formula; symmetry; case; method; result
tetragonal Ga₂SeS₂; I4₁md; -; r2SCAN and r2SCAN+rVV10; "ε_inf 5.10; lattice contribution to the permittivity ε_latt 2.54; real part of the refractive index 2.26; refractive index anisotropy (Δn) 0.068; electronic zero-frequency reflectivity R(0) 0.149; electronic dipole polarizability 16.8 Å³ per formula unit"
InHCl; I4/mmm; at 6 GPa; G0W0+BSE; "electron–hole binding energy of the lowest direct excitonic state 0.432 eV; n at 589 nm including e–h interaction 2.673"
proustite (Ag₃AsS₃); -; -; HSE06 + SOC; thermopower of the undoped material at 900 K assuming DOS-proportional scattering 684 μV/K
α-MoB (0 0 1); -; -; the study of adsorption in HSE06 (starting from r2SCAN's structures); E_ads(H) from HSE06 -0.361 eV
orthorhombic Al₁₀Ru₂U; Cmcm; -; DFT-r2SCAN; "number of electrons in occupied 6d states per U atom 2.9; U 6d-band center vs. EF (occupied states) -2.94 eV; number of electrons in occupied 5f states per U atom 3.0; U 5f-band center vs. EF (occupied states) -0.47 eV; number of electrons in occupied 4d states per Ru atom 7.7; Ru 4d-band center vs. EF (occupied states) -2.74 eV"
orthorhombic Bi₂MgCaSr; Cmc2₁; -; r2SCAN+rVV10 and r2SCAN; "elastic modulus c44 17.6 GPa; elastic modulus c55 28.0 GPa; elastic modulus c66 36.1 GPa"
monoclinic TiPb₃O₅; P2₁; -; DFT-HSE06; calculated energy band gap 3.56 eV
rhombohedral NaTaB₂O₆; R3̄; -; DFT-r2SCAN; "hull distance 20 meV per atom; cohesive energy 6.58 eV per atom; mass per unit volume 4.89 g cm⁻³; formation enthalpy with spin-orbit coupling -2.735 eV per atom"
Mn2V3O8; C2/m; -; r2SCAN+U; electron effective mass 7.70 m₀
orthorhombic Ti₃CAs; Cmcm; -; DFT-r2SCAN; N(EF) 0.46 per eV per atom
orthorhombic TiZr₂HfN₄; Cmmm; -; DFT-PBEsol; softest optical mode frequency at q = 0 (negative if unstable) 132.2 1/cm
orthorhombic FeRb₃Br₅; Ibam; -; r2SCAN+U+rVV10; "number of electrons in occupied 4p states per Rb atom 6.0; occupied Rb 4p band center relative to the valence band maximum -9.72 eV; number of electrons in occupied 3d states per Fe atom 6.2; occupied Fe 3d band center relative to the valence band maximum -3.71 eV; number of electrons in occupied 4p states per Br atom 5.7; occupied Br 4p band center relative to the valence band maximum -1.69 eV"
Cd2OS; I-42d; -; DFT-r2SCAN; average electronic dielectric constant 6.09
BaZn(SeO3)2; P21/c; -; DFT-r2SCAN; "number of electrons in occupied 5p states per Ba atom 6.0; occupied Ba 5p band center relative to the valence band maximum -10.17 eV; number of electrons in occupied 3d states per Zn atom 9.9; occupied Zn 3d band center relative to the valence band maximum -4.32 eV; number of electrons in occupied 4p states per Se atom 2.2; occupied Se 4p band center relative to the valence band maximum -4.65 eV"
cubic SnPr₃N; Pm3̄m; -; DFT-r2SCAN; E_f -1.06 eV per atom
trigonal Mn₂SrCsI₈; P3̄; -; r2SCAN+U+rVV10; "worst-axis resistivity scaling figure of merit ρ0 × λ 290 ×10⁻¹⁶ Ω m²; transport spin polarization Pt 100 %"